Computed values

compound, space group, system, functional, E_f (unrelaxed) [eV], change in total magnetic moment [μB]
tetragonal In₂SeS₂, "I4₁md, No. 109", "point defect V_Se⁰, Se-rich limit", r2SCAN+rVV10, 2.43, 0.0